Calculated properties

r²SCAN gives tetragonal Ni5SbSi in No. 123 an elastic shear modulus of 74.2 GPa, a Young's modulus E of 197 GPa, a lateral contraction ratio ν of 0.33, a crystallographic density Dx of 8.52 g/cc, a bulk modulus of elasticity of 189 GPa and an A^U of 0.08.
r²SCAN gives high-temperature cubic ClO4Rb an elastic shear modulus of 8.9 GPa, a Young's modulus E of 22.6 GPa, a lateral contraction ratio ν of 0.27, a crystallographic density Dx of 2.78 g/cc, a bulk modulus of elasticity of 16.2 GPa and an A^U of 0.06. In experiments on ClO4Rb (Pnma), the density is 3.04 g/cm³ (298 K) and the bulk modulus is 17.1 GPa.
r²SCAN predicts that cubic Al2CFeTa3 in No. 227 has an elastic shear modulus of 159 GPa, a Young's modulus E of 381 GPa, a lateral contraction ratio ν of 0.20, a crystallographic density Dx of 11.4 g/cc, a bulk modulus of elasticity of 208 GPa and an A^U of 0.00.
r²SCAN gives monoclinic Cs2PbTl2 in No. 15 an elastic shear modulus of 6 GPa and a Young's modulus E of 16 GPa.
r²SCAN gives orthorhombic Al2CuPd6 in No. 69 an elastic shear modulus of 59.9 GPa, a Young's modulus E of 161 GPa, a lateral contraction ratio ν of 0.34, a crystallographic density Dx of 9.89 g/cc, a bulk modulus of elasticity of 172 GPa and an A^U of 0.95.
r²SCAN+U gives orthorhombic NbO4V in No. 35 an elastic shear modulus of 85.4 GPa, a Young's modulus E of 225 GPa, a lateral contraction ratio ν of 0.32, a crystallographic density Dx of 5.17 g/cc, a bulk modulus of elasticity of 197 GPa and an A^U of 1.2.
r²SCAN gives cubic Cs2S3Sn2 in No. 199 an elastic shear modulus of 2 GPa and a Young's modulus E of 6 GPa.
r²SCAN predicts that trigonal Pt3Te8 in No. 164 has an elastic shear modulus of 21 GPa and a Young's modulus E of 55 GPa.
r²SCAN+rVV10 gives triclinic C24H20Br2N2O4 in No. 2 an elastic shear modulus of 6.2 GPa, a Young's modulus E of 15.8 GPa, a lateral contraction ratio ν of 0.27, a crystallographic density Dx of 1.79 g/cc, a bulk modulus of elasticity of 11.2 GPa and an A^U of 2.2.
r²SCAN gives La2RuIr3Sb4 in P-4m2 an elastic shear modulus of 50.8 GPa, a Young's modulus E of 136 GPa, a lateral contraction ratio ν of 0.34, a crystallographic density Dx of 11 g/cc, a bulk modulus of elasticity of 141 GPa and an A^U of 0.04.
r²SCAN gives tetragonal Co3Fe13 in No. 123 an elastic shear modulus of 89.6 GPa, a Young's modulus E of 233 GPa, a lateral contraction ratio ν of 0.30, a crystallographic density Dx of 8.15 g/cc, a bulk modulus of elasticity of 192 GPa and an A^U of 0.70.
r²SCAN+rVV10 gives hexagonal Cu2Rb2SSe in No. 187 an elastic shear modulus of 27 GPa and a Young's modulus E of 67 GPa.
r²SCAN predicts that trigonal AuPt2 in No. 164 has an elastic shear modulus of 44.4 GPa, a Young's modulus E of 125 GPa, a lateral contraction ratio ν of 0.41, a crystallographic density Dx of 20.4 g/cc, a bulk modulus of elasticity of 228 GPa and an A^U of 1.7.
r²SCAN predicts that ferroelectric H2KO4P has an elastic shear modulus of 17 GPa and a Young's modulus E of 42 GPa.
r²SCAN predicts that orthorhombic Al24OsRe23Si24 in No. 38 has an elastic shear modulus of 174 GPa and a Young's modulus E of 415 GPa.
r²SCAN predicts that monoclinic C3Ga3Mo4Zr2 in No. 15 has an elastic shear modulus of 99.9 GPa, a Young's modulus E of 253 GPa, a lateral contraction ratio ν of 0.27, a crystallographic density Dx of 7.96 g/cc, a bulk modulus of elasticity of 180 GPa and an A^U of 0.08.